| Compound | Symmetry | System | Functional | Remark | Result |
|---|---|---|---|---|---|
| 1T-VSe2 | P-3m1 | double counting: fixed, bands: r2scan, kelvin: 600 | r2SCAN+DMFT at 600 K with a fixed double counting, paramagnetic | - | paramagnetic DMFT band gap 0.0 eV; max. long-lived local moment mz (DMFT, PM phase) 0.57 μB; largest single-axis instantaneous local moment from dynamical mean-field theory 1.88 μB |
| AlTi6P2 | P-62m | - | DFT-r2SCAN | - | absorptive part of the interband relative permittivity at 3 eV 15; absorptive part of the interband relative permittivity at 5 eV 8.4 |
| TcTmF7 | P2_1 | - | DFT-r2SCAN | - | M_tot (excl. 4f) 0.00 μB per formula unit |
| orthorhombic PdS2 | - | - | DFT-HSE06 | - | calculated direct gap Eg^dir 1.74 eV |
| AlMnYO5 | Pbam | at 600 kelvin | r2SCAN+U | - | 50% thermal conductivity accumulation frequency 89 cm-1; 90% thermal conductivity accumulation frequency 276 cm-1 |
| cubic perovskite BaMoO3 | Pm-3m | Ti substituting for Ba, 1 in 8 | DFT (LDA) | doubtful: the cell's symmetry or starting geometry may have kept it from a lower structure | density of electronic states g(E) within roughly 0.4 eV on either side of the Fermi level 0.444 states/eV per atom; spin polarisation near the Fermi level 16.25 %; total magnetic moment per cell 1.999 μB; maximum spin magnetic moment on a single atom 1.830 μB |
| Mo5Nb2V | I4/mmm | - | DFT-r2SCAN | - | mass per unit volume 9.393 g/cm^3; average nearest-neighbour interatomic distance 2.740 Å; a-axis lattice constant 6.325 Å; lattice parameter c 6.333 Å; ⟨d⟩ from the V site to its 8 NNs 2.740 Å |
| HfCu4Te4 | I-42m | at 600 kelvin | r2SCAN+rVV10 | - | third- to second-order force ratio F3/F2 in percent at classical thermal displacements 28; percentage of the inverse lifetime of heat-carrying phonons due to four-phonon collisions 17; percent of lattice heat conduction due to interband phonon tunneling 8 |
| PbCs6Se4 | P6_3mc | - | r2SCAN+rVV10 | - | per-atom electron population of the occupied Cs(5p) states 6.0; occupied Cs 5p band center relative to the valence band maximum -9.10 eV; per-atom electron population of the occupied Pb(6s) states 1.9; occupied Pb 6s band center relative to the valence band maximum -7.17 eV; per-atom electron population of the occupied Pb(6p) states 1.8; per-atom electron population of the occupied Se(4p) states 5.2 |
| IrVZr | Imma | - | DFT-r2SCAN | - | absorptive part of the interband relative permittivity at 0.5 eV 60; absorptive part of the interband relative permittivity at 0.75 eV 45; absorptive part of the interband relative permittivity at 1 eV 37; absorptive part of the interband relative permittivity at 1.25 eV 35; absorptive part of the interband relative permittivity at 1.5 eV 36; absorptive part of the interband relative permittivity at 2 eV 30 |
| BaNi3FeO8 | C2/m | at 300 K | r2SCAN+U | - | phonon thermal conductivity in the a direction inside one 100 nm grain 11 W/m-K; κL along b in a single 100 nm grain 14 W/m-K; c-axis κph within one 100 nm crystallite 4.6 W/m-K |
| Ca[B(OH)4]2·2H2O | P2/c | electrons in the conduction band | r2SCAN+SOC | - | Seebeck coefficient α for a doping density of 1e+18/cm³ at 900 K -560 μV/K; Seebeck coefficient α for a doping density of 1e+19/cm³ at 900 K -363 μV/K; Seebeck coefficient α for a doping density of 1e+20/cm³ at 900 K -177 μV/K |
| Fe2PdP4O14 | P2_1/c | - | DFT-HSE06 | - | largest magnitude of the magnetisation integrated over one Fe-centred atomic sphere 4.07 μB |
| IrSi3P3 | P1 | - | DFT-r2SCAN | - | mean atomic volume 16.7 Å³ per atom |
| SnScO2F | P4mm | - | DFT-r2SCAN | - | modulus of rigidity (G) 29.6 GPa; elastic modulus (E) 75.2 GPa; Poisson coefficient 0.27; mass per unit volume 4.85 g/cm^3; bulk modulus under hydrostatic loading 36.7 GPa; universal elastic anisotropy (AU) 5.6 |
| RhSbS3 | Pnma | Sb antisite on the Rh site, at the chemical potential limit most favorable to the defect | r2SCAN with HSE06 band edges | - | E_f(q = +2, EF = E_VBM) -0.62 eV |